DFT results

Crystal & Space group & Functional & Result \\
\hline
orthorhombic CoSiTi$_2$VZn & Cmcm & r2SCAN meta-GGA & unit-cell volume (144 atoms) 2003 Å³; volume per atom 13.91 Å³ \\
monoclinic Cd$_2$Mg$_2$Se$_3$Te & Pm & r2SCAN meta-GGA & volume of the conventional unit cell 466.4 Å³; number of formula units Z 2; volume per atom 29.15 Å³ \\
tetragonal Ca$_2$O$_6$SnZr & P4/mmm & revPBE & cell volume V 141.8 Å³; number of formula units Z 1; volume per atom 14.18 Å³ \\
monoclinic C$_3$Ge$_2$Si$_4$Sn$_3$ & Cm & DFT-LDA & unit-cell volume (24 atoms) 424.4 Å³ \\
WRh7 & Cmmm & r2SCAN meta-GGA & unit cell volume (48 atoms) 668.6 Å³ \\
monoclinic F$_{56}$HgI$_8$Xe$_7$ & C2/m & r2SCAN+rVV10 & volume of the conventional unit cell 2336 Å³; number of formula units Z 2 \\
trigonal In$_2$Mg$_3$Pd$_4$ & P$\bar{3}$m1 & r2SCAN+rVV10 & cell volume V 150.9 Å³; number of formula units Z 1; volume per atom 16.77 Å³ \\
monoclinic GeMgO$_8$V$_2$ & C2/m & HSE06 hybrid DFT & conventional cell volume (Z = 2) 280.8 Å³; volume per atom 11.70 Å³ \\